When Cu16Mg7TiO32 (space group C2) is calculated with r2SCAN+U, the unit cell volume is 1253 Å³ and the number of formula units Z is 2.